DFT results

Within GGA-PBE, NbReSi in Pnma is found to have a density of 11.04 g/cm^3, an energy relative to the most stable decomposition products of 86 meV/atom, a cohesive energy of 6.89 eV per atom and an electronic DOS g(E_F) of 0.70 per eV per atom.
Within r2SCAN+U, Mn₅H₂F₈ in Pbcn is found to have a density of 3.84 g/cm^3 and an energy relative to the most stable decomposition products of 26 meV/atom.
TlCuSe2 in I-42d was studied in r²SCAN, where its density equals 6.88 g/cm^3, its energy relative to the most stable decomposition products equals -1 meV/atom, its cohesive energy equals 3.06 eV per atom and its electronic DOS g(E_F) equals 0.03 per eV per atom. As measured, TlCuSe2 (I-42d) has a density of 7.11 g/cm³ (chalcopyrite, low-temperature form).
the iron hafnium telluride FeHfTe in P-3m1 was studied in r2SCAN+rVV10, where its density equals 8.55 g/cm^3, its energy relative to the most stable decomposition products equals 207 meV/atom, its cohesive energy equals 5.12 eV per atom and its electronic DOS g(E_F) equals 0.31 per eV per atom.
Within r²SCAN, the niobium ruthenium platinum silicide NbRuPt₄Si in P4/mmm is found to have a density of 15.56 g/cm^3, an energy relative to the most stable decomposition products of -25 meV/atom, a cohesive energy of 6.43 eV per atom and an electronic DOS g(E_F) of 0.51 per eV per atom.
Within r²SCAN, lanthanum zinc titanate in R-3 is found to have a density of 6.59 g/cm^3, an energy relative to the most stable decomposition products of 10 meV/atom and a cohesive energy of 6.37 eV per atom.
Within r²SCAN, the barium cobalt sulfide BaCo₄S₄ in I4/m is found to have a density of 5.42 g/cm^3, an energy relative to the most stable decomposition products of 156 meV/atom, a cohesive energy of 4.36 eV per atom and an electronic DOS g(E_F) of 0.61 per eV per atom.
zirconium(II) chloride in Fm-3m was studied in GGA-PBEsol, where its density equals 4.475 g/cm^3, its mean distance to the closest neighbouring atom equals 2.693 angstrom, its lattice parameter a equals 6.220 angstrom and its average Cl-site bond length (6 nearest neighbors) equals 2.832 angstrom.
Zr2Al3C4 in P63/mmc was studied in GGA-PBE, where its density equals 4.75 g/cm^3, its energy relative to the most stable decomposition products equals -9 meV/atom, its cohesive energy equals 6.49 eV per atom and its electronic DOS g(E_F) equals 0.11 per eV per atom. Measurements on Zr2Al3C4 (P63mc) find a density of 4.73 g/cm³ (ceramic).
Within rev-vdW-DF2, HgPSeS₂ in P-1 is found to have a density of 5.23 g/cm^3 and an energy relative to the most stable decomposition products of -2 meV/atom.
the cesium lithium molybdenum oxide Cs₂Li₄Mo₃O₁₂ in P1 was studied in r²SCAN, where its density equals 3.24 g/cm^3, its energy relative to the most stable decomposition products equals 32 meV/atom and its cohesive energy equals 5.09 eV per atom.
Within r²SCAN, Mo₃Se₂S₄ in Cmcm is found to have a density of 5.30 g/cm^3, an energy relative to the most stable decomposition products of -2 meV/atom and a cohesive energy of 4.65 eV per atom.
chalcopyrite CuInS2 in I-42d was studied in GGA-PBE, where its density equals 4.61 g/cm^3, its cohesive energy equals 3.48 eV per atom and its electronic DOS g(E_F) equals 0.00 per eV per atom. Experiment gives it a density of 4.75 g/cm³ (chalcopyrite).
the rubidium zirconium selenide Rb₄Zr₃Se₁₄ in C2/c was studied in r2SCAN+rVV10, where its density equals 4.55 g/cm^3, its energy relative to the most stable decomposition products equals -23 meV/atom and its cohesive energy equals 4.01 eV per atom.
Within r2SCAN+rVV10, Cs₂LiAsO₄ in Cmc2₁ is found to have a density of 4.68 g/cm^3, an energy relative to the most stable decomposition products of -12 meV/atom and a cohesive energy of 4.20 eV per atom.
the thorium molybdenum rhenium carbide Th₄MoReC₄ in Cm was studied in r²SCAN, where its density equals 11.24 g/cm^3, its cohesive energy equals 7.00 eV per atom and its electronic DOS g(E_F) equals 0.59 per eV per atom.
Within GGA-PBE, Se in P-3m1 is found to have a density of 5.00 g/cm^3, an energy relative to the most stable decomposition products of 172 meV/atom and a cohesive energy of 2.46 eV per atom. Experimentally, Se (P3121) has a cohesive energy of 227.2 kJ/mol (standard enthalpy of atomization). Experimentally, Se (phase not stated) has a density of 4.81 g/cm³ (printed as specific gravity).
AgScS2 in R-3m was studied in r²SCAN, where its density equals 4.63 g/cm^3, its energy relative to the most stable decomposition products equals 29 meV/atom and its cohesive energy equals 4.60 eV per atom.
Within GGA-PBE, the lanthanum bismuth telluride LaBiTe₃ in R3m is found to have a density of 6.27 g/cm^3, an energy relative to the most stable decomposition products of 73 meV/atom and a cohesive energy of 3.65 eV per atom.
Within r2SCAN+rVV10, the cesium nickel phosphide Cs₂NiP₂ in Cmcm is found to have a density of 4.41 g/cm^3, an energy relative to the most stable decomposition products of -39 meV/atom and a cohesive energy of 3.32 eV per atom.
BaSrNH in P21/m was studied in r2SCAN+rVV10, where its density equals 4.74 g/cm^3 and its cohesive energy equals 3.59 eV per atom.
Within r²SCAN, Na3In(PO4)2 in C2/m is found to have a density of 3.74 g/cm^3, an energy relative to the most stable decomposition products of -14 meV/atom and a cohesive energy of 4.89 eV per atom.
the silver lead oxide Ag₂Pb₂O₃ in P-1 was studied in r2SCAN+rVV10, where its density equals 8.76 g/cm^3, its energy relative to the most stable decomposition products equals 91 meV/atom and its cohesive energy equals 3.75 eV per atom.
Within r²SCAN, Pt5InSi in P4/mmm is found to have a density of 16.69 g/cm^3, an energy relative to the most stable decomposition products of -24 meV/atom, a cohesive energy of 5.67 eV per atom and an electronic DOS g(E_F) of 0.42 per eV per atom.